Task: estimate the Meep, on r2SCAN result for MgGeSi (Cmcm, No. 63).
Answer: extinction ratio of the wire-grid polariser at a wavelength of 365 nm 31.4 dB and pass-axis transmittance of the wire grid at 365 nm 73 %

Task: estimate the Meep, on r2SCAN result for Sn4Ni3Th3 (I-43d, No. 220).
Answer: extinction ratio of the wire-grid polariser at a wavelength of 365 nm 31.4 dB and pass-axis transmittance of the wire grid at 365 nm 65 %